Calculated properties

TaKTeO6 (No. 163) / r²SCAN / cell volume per atom 15.9 Å^3/atom
Fe3Al2Si3 (P-1), (001) surface, ending in Si over Fe, from the bulk band edges / r²SCAN / surface electron affinity χ 4.07 eV
Y4Ru3Ag (P4/mmm) / r²SCAN / reflectivity for light of wavelength 450 nm 41 % / reflectivity for light of wavelength 550 nm 48 % / reflectivity for light of wavelength 633 nm 48 % / reflectivity for light of wavelength 650 nm 49 %
Sb2AsSe2 (No. 12) / r2SCAN+rVV10 / C44 42.8 GPa / C55 7.4 GPa / C66 16.8 GPa / C15 0.8 GPa / C25 2.1 GPa / C35 1.5 GPa
Ba3Ge2N2 (No. 11), (001) surface plane, top layer Ge, then Ba and, on the other side, top layer Ba, then N / r2SCAN+rVV10 / mean specific surface energy 1.03 J/m2 / mean direction-averaged surface stress (tensile positive) 0.6 N/m
MgCdTe2 (R3m), neutral Cd vacancy, Cd-rich / r2SCAN+rVV10 / total magnetic moment change ΔM 0.0 Bohr magnetons
Pa2AgLiS6 (No. 146) / r2SCAN shifted to the HSE06 gap / calculated blueshift of the absorption onset from the bandgap 0.10 eV / E_onset (direct absorption, α = 10/μm) 2.24 eV / direct contribution to the absorption coefficient at 589 nm 0.00 per μm / limiting efficiency of a 0.5-micrometre-thick solar cell based on the direct absorption spectrum 18.0 %
lithium trisilicate (No. 57) / r2SCAN shifted to the HSE06 gap / E_onset (direct absorption, α = 1/μm) 7.61 eV / calculated blueshift of the absorption onset from the bandgap 0.42 eV / E_onset (direct absorption, α = 10/μm) 9.00 eV / direct contribution to the absorption coefficient at 589 nm 0.00 per μm / limiting efficiency of a 0.5-micrometre-thick solar cell based on the direct absorption spectrum 0.0 %